Cs2ScGaS4 in Fddd
functional: r2SCAN+rVV10 shifted to the HSE06 gap
refractive index along the a axis at 589 nm: 2.12
refractive index n_b at 589 nm: 2.02
refractive index for 589 nm light polarised parallel to the c-axis: 1.99

KCoTiS3 in P21/m
functional: r2SCAN shifted to the HSE06 gap
refractive index n_b at 589 nm: 2.73
index of refraction at 49° to the a-axis for a wavelength of 589 nm: 3.40
refractive index at 589 nm at 26° to the c axis: 2.66

C16H18BrNO4 in P2_1
functional: r2SCAN+rVV10 shifted to the HSE06 gap
index of refraction at 20° to the a-axis for a wavelength of 589 nm: 1.67
refractive index n_b at 589 nm: 1.67
refractive index at 589 nm at 29° to the c axis: 1.90

C11H16O3 in C222_1
functional: r2SCAN+rVV10 shifted to the HSE06 gap
refractive index along the a axis at 589 nm: 1.68
refractive index n_b at 589 nm: 1.62
refractive index for 589 nm light polarised parallel to the c-axis: 1.61

Li2CrO2 in Immm
functional: r2SCAN+U shifted to the HSE06 gap
refractive index along the a axis at 589 nm: 1.99
refractive index n_b at 589 nm: 2.19
refractive index for 589 nm light polarised parallel to the c-axis: 1.92

BiB4O6(OH)3 in P-1
functional: r2SCAN+rVV10 shifted to the HSE06 gap
index of refraction at 41° to the a-axis for a wavelength of 589 nm: 1.69
refractive index at 589 nm at 21° to the c axis: 1.73
refractive index at 589 nm in a direction 47° from the b axis: 1.80

radium ytterbium fluoride (RaYbF5) in C2/c
functional: r2SCAN shifted to the HSE06 gap
index of refraction at 29° to the a-axis for a wavelength of 589 nm: 1.49
refractive index at 589 nm at 31° to the c axis: 1.50
refractive index n_b at 589 nm: 1.50

K2CaP2O6 in C2/m
functional: r2SCAN shifted to the HSE06 gap
refractive index at 589 nm at 13° to the c axis: 1.65
refractive index n_b at 589 nm: 1.65
index of refraction at 20° to the a-axis for a wavelength of 589 nm: 1.66

CaCrIrO6 in P-31c
functional: r2SCAN shifted to the HSE06 gap
n_⊥c (λ = 589 nm): 2.19
refractive index for 589 nm light polarised parallel to the c-axis: 2.66

thallium iridium bromide (TlIrBr6) in C2/m
functional: r2SCAN+rVV10 shifted to the HSE06 gap
refractive index n_b at 589 nm: 1.37
index of refraction at 7° to the a-axis for a wavelength of 589 nm: 1.83
n(589 nm) nearly ⊥ ab: 3.71

Ag2GeO2F2 in C2/m
functional: r2SCAN shifted to the HSE06 gap
refractive index (589 nm, nearly ⊥ bc plane): 2.01
refractive index n_b at 589 nm: 2.03
refractive index at 589 nm at 8° to the c axis: 2.06

huntite CaMg3(CO3)4
functional: r2SCAN shifted to the HSE06 gap
n_⊥c (λ = 589 nm): 1.70
refractive index for 589 nm light polarised parallel to the c-axis: 1.52
observed: refractive index 1.6218 (huntite, at 589 nm, in the basal plane, natural sample with minor Sr), refractive index 1.615 (huntite, at 589 nm, along c)

rubidium magnesium aluminum hydride (RbMgAlH6) in Imma
functional: r2SCAN shifted to the HSE06 gap
refractive index along the a axis at 589 nm: 1.85
refractive index n_b at 589 nm: 1.84
refractive index for 589 nm light polarised parallel to the c-axis: 1.84

C13H21ClO4 in P-1
functional: r2SCAN+rVV10 shifted to the HSE06 gap
index of refraction at 54° to the a-axis for a wavelength of 589 nm: 1.57
refractive index at 589 nm at 26° to the c axis: 1.62
refractive index at 589 nm in a direction 35° from the b axis: 1.64

Co3Cr3Te2O16 in Cm
functional: r2SCAN+U shifted to the HSE06 gap
refractive index at 589 nm in a direction 4° from the b axis: 1.75
n(589 nm) nearly ⊥ ab: 2.16
index of refraction at 4° to the a-axis for a wavelength of 589 nm: 3.33

NaTaSb2O8 in Cmmm
functional: r2SCAN shifted to the HSE06 gap
refractive index along the a axis at 589 nm: 2.11
refractive index n_b at 589 nm: 1.93
refractive index for 589 nm light polarised parallel to the c-axis: 2.07

SrFeCr2O8 in C2/m
functional: r2SCAN+U shifted to the HSE06 gap
index of refraction at 589 nm for light polarized almost perpendicular to the ac-plane: 1.44
refractive index at 589 nm at 37° to the c axis: 1.56
index of refraction at 38° to the a-axis for a wavelength of 589 nm: 2.25

FeTe in Cmme
functional: r2SCAN+rVV10 shifted to the HSE06 gap
refractive index along the a axis at 589 nm: 5.71
refractive index n_b at 589 nm: 4.20
refractive index for 589 nm light polarised parallel to the c-axis: 3.80

dysprosium thulium silver selenide (DyTmAg2Se4) in Cmm2
functional: r2SCAN shifted to the HSE06 gap
refractive index along the a axis at 589 nm: 3.07
refractive index n_b at 589 nm: 3.07
refractive index for 589 nm light polarised parallel to the c-axis: 3.03

sodium iridium oxide (Na4IrO5) in P-1
functional: r2SCAN shifted to the HSE06 gap
refractive index at 589 nm in a direction 18° from the b axis: 2.40
refractive index at 589 nm at 28° to the c axis: 2.62
index of refraction at 50° to the a-axis for a wavelength of 589 nm: 2.73

barium cerium neptunium sulfide (Ba2CeNpS6) in P2_1/c
functional: r2SCAN+rVV10 shifted to the HSE06 gap
index of refraction at 16° to the a-axis for a wavelength of 589 nm: 2.80
refractive index at 589 nm at 51° to the c axis: 2.83
refractive index n_b at 589 nm: 2.84

Gd4N2SeS2 in C2/m
functional: r2SCAN shifted to the HSE06 gap
index of refraction at 63° to the a-axis for a wavelength of 589 nm: 2.60
refractive index at 589 nm at 24° to the c axis: 2.65
refractive index n_b at 589 nm: 2.67

SrSnTeO6 in P312
functional: r2SCAN shifted to the HSE06 gap
n_⊥c (λ = 589 nm): 1.83
refractive index for 589 nm light polarised parallel to the c-axis: 1.78

strontium gold telluride (SrAu2Te2) in I4_1/amd
functional: r2SCAN+rVV10 shifted to the HSE06 gap
n_⊥c (λ = 589 nm): 2.91
refractive index for 589 nm light polarised parallel to the c-axis: 3.27

barium iron selenide (BaFe2Se4) in I4/m
functional: r2SCAN shifted to the HSE06 gap
n_⊥c (λ = 589 nm): 3.35
refractive index for 589 nm light polarised parallel to the c-axis: 3.77

BiCuGe2O6 in C2/c
functional: r2SCAN shifted to the HSE06 gap
index of refraction at 32° to the a-axis for a wavelength of 589 nm: 2.03
refractive index n_b at 589 nm: 2.13
refractive index at 589 nm at 12° to the c axis: 2.17

thallium lead osmium oxide (Tl2PbOsO6) in R-3
functional: r2SCAN shifted to the HSE06 gap
n_⊥c (λ = 589 nm): 2.52
refractive index for 589 nm light polarised parallel to the c-axis: 2.56

gold indium zirconium telluride (AuInZrTe3) in P2_1/m
functional: r2SCAN shifted to the HSE06 gap + spin-orbit coupling
refractive index at 589 nm at 3° to the c axis: 3.95
refractive index n_b at 589 nm: 3.84
refractive index (589 nm, nearly ⊥ bc plane): 4.30

rubidium cerium manganese telluride (RbCeMnTe3) in Cmcm
functional: r2SCAN+rVV10 shifted to the HSE06 gap
refractive index along the a axis at 589 nm: 2.52
refractive index n_b at 589 nm: 2.33
refractive index for 589 nm light polarised parallel to the c-axis: 2.54

Hg2OCl in C2/c
functional: r2SCAN shifted to the HSE06 gap
index of refraction at 15° to the a-axis for a wavelength of 589 nm: 2.39
refractive index n_b at 589 nm: 2.71
refractive index at 589 nm at 31° to the c axis: 2.72
observed: refractive index 2.64 (terlinguaite, at 589 nm, biaxial crystal)

KCe(CO3)2 in C2/c
functional: r2SCAN+U shifted to the HSE06 gap
refractive index at 589 nm at 26° to the c axis: 1.54
index of refraction at 48° to the a-axis for a wavelength of 589 nm: 1.66
refractive index n_b at 589 nm: 1.66

strontium ytterbium rhodium oxide (Sr3YbRhO6) in R-3c
functional: r2SCAN shifted to the HSE06 gap
n_⊥c (λ = 589 nm): 1.94
refractive index for 589 nm light polarised parallel to the c-axis: 2.22